Task: estimate the r²SCAN+rVV10 shifted to the HSE06 gap result for Br6 In2 Na1 Tl3 (space group C2/m, #12).
Answer: refractive index n for 589 nm light polarised normal to (001) 2.42, RI at 589 nm (along b) 2.42 and index of refraction along a at a wavelength of 589 nm 2.43

Task: estimate the r²SCAN shifted to the HSE06 gap result for Ba3 Ca2 N6 Si2 (space group C2/c, #15).
Answer: refractive index n for 589 nm light polarised normal to (001) 2.35, RI at 589 nm (along b) 2.39 and index of refraction along a at a wavelength of 589 nm 2.41

Q: What does r²SCAN+rVV10 shifted to the HSE06 gap give for C2H12GaN2O11P3 (space group Cc)?
A: The RI at 589 nm (along b) is 1.58, the index of refraction at 40° to the a-axis for a wavelength of 589 nm is 1.58 and the refractive index at 589 nm at 23° to the c axis is 1.59.

Q: What does r²SCAN+rVV10 shifted to the HSE06 gap give for C16H13N3O2 (space group P-1, #2)?
A: The index of refraction at 41° to the a-axis for a wavelength of 589 nm is 1.63, the 589 nm refractive index along an indicatrix axis inclined at 47° to b is 1.97 and the refractive index at 589 nm at 19° to the c axis is 2.11.

Q: What does r²SCAN+rVV10 shifted to the HSE06 gap give for Ba2 Cs3 Np1 S6 (space group C2/m, #12)?
A: The RI at 589 nm (along b) is 2.35.

Q: What does r²SCAN+U shifted to the HSE06 gap give for Al1 Cr1 Fe1 O4 (space group C2/c, #15)?
A: The refractive index at 589 nm at 27° to the c axis is 2.01, the RI at 589 nm (along b) is 2.05 and the index of refraction at 17° to the a-axis for a wavelength of 589 nm is 2.09.

Task: estimate the r²SCAN+U shifted to the HSE06 gap result for Fe1 O6 V2 (space group C2/m, #12).
Answer: refractive index along the c axis at 589 nm 2.50, RI at 589 nm (along b) 2.57 and refractive index n at 589 nm for polarisation normal to (100) 2.84

Q: What does r²SCAN+rVV10 shifted to the HSE06 gap give for C10H7Cl2NO (space group P-1, #2)?
A: The refractive index at 589 nm nearly normal to the bc plane is 1.57, the refractive index at 589 nm at 20° to the c axis is 2.02 and the 589 nm refractive index along an indicatrix axis inclined at 46° to b is 2.29.